Simulation summary

KMnCrCl6 (space group P-31c) by r2SCAN+U+rVV10 => net spin moment 0.9 μB per atom